Computed values

tetragonal Sn₂Cu₂Nd (P4/nmm); DFT-r2SCAN; unit-cell volume: 208.7 Å³; number of formula units Z: 2; volume per atom: 20.87 Å³
tetragonal AlMo₂Ti₃ (P4/mmm); EAM (force field) (remark: doubtful: it relaxed to a cell whose proportions differ from the given one's by over 8%); unit-cell volume: 101.2 Å³; number of formula units Z: 1
orthorhombic Au₃RuNb₁₀Ta₂ (Pmmm); DFT-r2SCAN; unit-cell volume (Z = 1): 280.8 Å³
triclinic In₂Ag₂SeSTe₂ (P1); DFT-r2SCAN; unit-cell volume: 239.5 Å³; number of formula units Z: 1
tetragonal In₃AuLa (I4mm); DFT-r2SCAN; unit-cell volume (Z = 2): 254.8 Å³; volume per atom: 25.48 Å³
orthorhombic AlNaSi₅ (Cmc2₁); r2SCAN+D3; unit-cell volume: 556.6 Å³; number of formula units Z: 4
trigonal Pt₂HfSe₃Te₃ (P3m1); rev-vdW-DF2; unit-cell volume (9 atoms): 227.4 Å³; volume per atom: 25.27 Å³
Hf3ZrPt4Ge4 (P-43m); PET-OMat-S (machine-learned potential); unit-cell volume: 236.2 Å³; number of atoms in the cell: 12
MgY3C (Pm-3m); vdW-DF-cx; unit-cell volume (Z = 1): 121.0 Å³
tetragonal AuNaCl₂ (P4/mmm); DFT-PBE; unit-cell volume (Z = 1): 89.47 Å³
tetragonal Al₈Mo (I4/mmm); SevenNet-0 (machine-learned potential) (remark: doubtful: it relaxed to a cell whose proportions differ from the given one's by over 8%); unit-cell volume (18 atoms): 284.9 Å³
PbSnS3 (P4/mbm); DFT-PBEsol; unit-cell volume: 233.4 Å³; number of formula units Z: 2